r²SCAN+rVV10 predicts that SrCu2SnSe4 in I222 has a quadrupole coupling size (Cu) of 41.2 MHz, a highest NQR line (Cu) of 20.7 MHz, a field gradient Vzz (Sn) of 0.43 ×10²¹ V/m², a field gradient's asymmetry (Sn) of 0.30, a field gradient Vzz (Se) of 26.6 ×10²¹ V/m² and a field gradient's asymmetry (Se) of 0.52. r²SCAN+rVV10 predicts that BaCaTe<sub>2</sub> in Pmmn, orthorhombic has a quadrupole coupling size (Ca) of 1.47 MHz and a highest NQR line (Ca) of 0.313 MHz. DFT-r2SCAN predicts that NiPd<sub>3</sub>As<sub>2</sub> in Ibam, orthorhombic has a quadrupole coupling size (As) of 56.3 MHz and a highest NQR line (As) of 28.2 MHz. DFT-r2SCAN predicts that RbLiMg(BH<sub>4</sub>)<sub>4</sub> in Aea2, orthorhombic has a quadrupole coupling size (Li) of 0.060 MHz, a highest NQR line (Li) of 0.032 MHz, a field gradient Vzz (Mg) of 0.71 ×10²¹ V/m², a field gradient's asymmetry (Mg) of 0.74, a quadrupole coupling size (Mg) of 3.43 MHz and a highest NQR line (Mg) of 0.948 MHz. r²SCAN+rVV10 predicts that RbInPo<sub>2</sub> in I4/mcm, tetragonal has a quadrupole coupling size (In) of 31.0 MHz, a highest NQR line (In) of 5.17 MHz, a field gradient Vzz (Po) of -87.9 ×10²¹ V/m² and a field gradient's asymmetry (Po) of 0.27. DFT-r2SCAN predicts that LaMg<sub>6</sub>Zn<sub>2</sub> in P4/mmm, tetragonal has a quadrupole coupling size (Zn) of 4.25 MHz and a highest NQR line (Zn) of 1.28 MHz. r²SCAN+U gives Y2CrRuO7 in Imma a quadrupole coupling size (Ru) of 89.4 MHz and a highest NQR line (Ru) of 26.5 MHz. r²SCAN+rVV10 gives Rb<sub>2</sub>LiGaCl<sub>6</sub> in P-3m1, trigonal a quadrupole coupling size (Li) of 0.053 MHz, a highest NQR line (Li) of 0.027 MHz, a field gradient Vzz (Ga) of -0.38 ×10²¹ V/m², a field gradient's asymmetry (Ga) of 0.00, a quadrupole coupling size (Ga) of 1.56 MHz and a highest NQR line (Ga) of 0.781 MHz. r²SCAN+rVV10 gives CaBiAuSe<sub>3</sub> in P2<sub>1</sub>/m, monoclinic a quadrupole coupling size (Bi) of 124 MHz and a highest NQR line (Bi) of 19.9 MHz. DFT-r2SCAN gives TiCrB in C2/m, monoclinic a quadrupole coupling size (Cr) of 10.9 MHz, a highest NQR line (Cr) of 5.71 MHz, a field gradient Vzz (B) of -0.17 ×10²¹ V/m², a field gradient's asymmetry (B) of 0.41, a quadrupole coupling size (B) of 0.169 MHz and a highest NQR line (B) of 0.087 MHz. r²SCAN+rVV10 predicts that ThBr3Cl in C2/m has a quadrupole coupling size (Cl) of 4.47 MHz and a highest NQR line (Cl) of 2.24 MHz. DFT-r2SCAN predicts that scheelite-type sodium lanthanum tungstate in I-4, tetragonal has a quadrupole coupling size (La) of 37.7 MHz and a highest NQR line (La) of 8.09 MHz. r²SCAN+rVV10 gives ZnScInTe<sub>3</sub> in Cmcm, orthorhombic a quadrupole coupling size (Sc) of 8.64 MHz, a highest NQR line (Sc) of 1.80 MHz, a field gradient Vzz (In) of -1.67 ×10²¹ V/m², a field gradient's asymmetry (In) of 0.08, a quadrupole coupling size (In) of 31.2 MHz and a highest NQR line (In) of 5.20 MHz. DFT-r2SCAN gives Mg2Rh5ZnB2 in P4/mbm a quadrupole coupling size (Zn) of 0.336 MHz, a highest NQR line (Zn) of 0.101 MHz, a field gradient Vzz (B) of 0.41 ×10²¹ V/m², a field gradient's asymmetry (B) of 0.16, a quadrupole coupling size (B) of 0.405 MHz and a highest NQR line (B) of 0.204 MHz. DFT-r2SCAN gives Rb<sub>2</sub>LiCuH<sub>4</sub> in Fddd, orthorhombic a quadrupole coupling size (Li) of 0.251 MHz, a highest NQR line (Li) of 0.126 MHz, a field gradient Vzz (Cu) of -1.45 ×10²¹ V/m², a field gradient's asymmetry (Cu) of 0.26, a quadrupole coupling size (Cu) of 7.72 MHz and a highest NQR line (Cu) of 3.90 MHz. r²SCAN+rVV10 predicts that RbKAuAs in Ama2 has a quadrupole coupling size (K) of 1.48 MHz, a highest NQR line (K) of 0.802 MHz, a field gradient Vzz (As) of -10.0 ×10²¹ V/m², a field gradient's asymmetry (As) of 0.05, a quadrupole coupling size (As) of 75.4 MHz and a highest NQR line (As) of 37.7 MHz. r²SCAN+rVV10 predicts that NaClO<sub>4</sub>·2H<sub>2</sub>O in P-1, triclinic has a quadrupole coupling size (Cl) of 1.23 MHz and a highest NQR line (Cl) of 0.673 MHz. DFT-r2SCAN gives MnCuAu<sub>4</sub> in C2/m, monoclinic a quadrupole coupling size (Cu) of 6.14 MHz and a highest NQR line (Cu) of 3.16 MHz. r²SCAN+U gives MgSc2VO6 in P1 a quadrupole coupling size (V) of 7.91 MHz and a highest NQR line (V) of 1.69 MHz.